Compound  Symmetry  Method  Remark  Result
O3-type sodium ferrite  -  PBEsol  not the ground state; doubtful: the run may have ended in a false, metastable or unconverged electronic or spin state  unit cell volume (hexagonal axes) 126.0 Å³; number of atoms in the cell 12
SnSi₆C  Cm, no. 8  PET-OMat-S (machine-learned potential)  -  volume of the unit cell (16 atoms) 300.3 Å³